rhombohedral In₄AgSbSe₈ [#160], at T = 300 K; r²SCAN+rVV10; median mean free path of heat-carrying phonons: 36 nm; median group speed of heat-conducting phonon modes: 1.8 km s⁻¹; median relaxation time of heat-carrying phonons: 20 ps
orthorhombic BaCaGe (barium calcium germanide) [#62], at T = 300 K; r²SCAN; median mean free path of heat-carrying phonons: 31 nm; median group speed of heat-conducting phonon modes: 1.9 km s⁻¹; median relaxation time of heat-carrying phonons: 14 ps
orthorhombic ZnCaOS [#36], at T = 300 K; r²SCAN; median mean free path of heat-carrying phonons: 41 nm; median group speed of heat-conducting phonon modes: 2.8 km s⁻¹; median relaxation time of heat-carrying phonons: 14 ps
beta-YF3-type SmF₃, at T = 300 K; r²SCAN; median mean free path of heat-carrying phonons: 21 nm; median group speed of heat-conducting phonon modes: 2.7 km s⁻¹; median relaxation time of heat-carrying phonons: 7.0 ps
monoclinic CuMgInTe₃ (copper magnesium indium telluride) [#8], at T = 300 K; r²SCAN+rVV10; median mean free path of heat-carrying phonons: 110 nm; median group speed of heat-conducting phonon modes: 1.8 km s⁻¹; median relaxation time of heat-carrying phonons: 61 ps
orthorhombic CsGdMnSe₃ (cesium gadolinium manganese selenide) [#63], at T = 300 K; r²SCAN+rVV10; median mean free path of heat-carrying phonons: 13 nm; median group speed of heat-conducting phonon modes: 1.4 km s⁻¹; median relaxation time of heat-carrying phonons: 9.3 ps
monoclinic BaB₂Se₄ [#9], at T = 600 K; r²SCAN+rVV10; median mean free path of heat-carrying phonons: 3.0 nm; median group speed of heat-conducting phonon modes: 1.7 km s⁻¹; median relaxation time of heat-carrying phonons: 2.0 ps
tetragonal MgHg₂CdTe₄ (magnesium mercury cadmium telluride) [#121], at T = 300 K; r²SCAN+rVV10; median mean free path of heat-carrying phonons: 11 nm; median group speed of heat-conducting phonon modes: 1.3 km s⁻¹; median relaxation time of heat-carrying phonons: 10 ps
Mn3GaVSe8 [R3m], at 300 K; r²SCAN; median mean free path of heat-carrying phonons: 50 nm; median group speed of heat-conducting phonon modes: 2.2 km s⁻¹; median relaxation time of heat-carrying phonons: 19 ps
trigonal Li₂ZrN₂ (lithium zirconium nitride) [#164], at T = 600 K; r²SCAN; median mean free path of heat-carrying phonons: 10 nm; median group speed of heat-conducting phonon modes: 4.6 km s⁻¹; median relaxation time of heat-carrying phonons: 2.0 ps
Sr2MnTiO6 [P4/mmm], at 600 K; r²SCAN+U; median mean free path of heat-carrying phonons: 1.7 nm; median group speed of heat-conducting phonon modes: 4.1 km s⁻¹; median relaxation time of heat-carrying phonons: 0.41 ps
Ba3AlN3 [P63/m], at 300 K; r²SCAN; median mean free path of heat-carrying phonons: 27 nm; median group speed of heat-conducting phonon modes: 1.9 km s⁻¹; median relaxation time of heat-carrying phonons: 14 ps